Computed values

1. TiSi2-type RuAl2, uniaxial strain ∥ [010]: -1.5%: mBEEF calculated lowest direct bandgap 1.258 eV